Calculations on monoclinic Ta<sub>2</sub>W<sub>2</sub>Se<sub>6</sub>TeS (space group Cm, #8) with LDA yield a N(E) within ~0.4 eV of E<sub>F</sub> of 0.490 states/eV per atom.
With PBEsol, we obtain for cubic BeZrIrAl (space group F-43m, #216) a lowest ω<sub>opt</sub>(Γ) (< 0 if imaginary) of 165.4 cm-1 and a Δn (n<sub>e</sub> − n<sub>o</sub>) of 0.000.
With r2SCAN, we obtain for tetragonal GeP a Drude plasma frequency of 8.2 eV, an RMS Fermi speed of 1.52 ×10⁶ m/s, a sum of the spin-up and spin-down DOS at the Fermi energy of 0.20 per eV per atom, an electron–phonon mass-enhancement parameter λ of 0.36, a transport EPC parameter of 0.41 and a phonon energy at 50% of the integrated transport EPC strength λ<sub>tr</sub> of 27 meV.
Calculations on TlHgBr5 (space group C2/c) with r2SCAN+rVV10 yield an average Bader volume of Tl of 24.6 Å^3, an average Bader volume of Hg of 22.0 Å^3 and an average Bader volume of Br of 37.8 Å^3.
With vdW-DF3-opt1, we obtain for SrSb4O6Br2 (space group I4/mmm) (+0.75% biaxial strain in the (001) plane) an energy difference ΔE with respect to the unstrained lattice of 1.036 meV atom⁻¹ and a ⟨σ<sub>∥</sub>⟩ (tension positive) of 1.350 GPa.
With LDA, we obtain for the Se<sub>Te</sub> defect in tetragonal VSiTe (space group P4/nmm, #129) (site fraction 1/8) a N(E) within ~0.4 eV of E<sub>F</sub> of 0.623 states/eV per atom.
Calculations on orthorhombic La<sub>2</sub>InBi (space group Cmcm, #63) with r2SCAN+rVV10 yield a mean imaginary dielectric constant ε₂ due to interband transitions at wavelengths of 800 to 2500 nm of 14.
Calculations on L21 Ni<sub>2</sub>NbSn with r2SCANh yield a heat of formation of -0.24 eV atom⁻¹.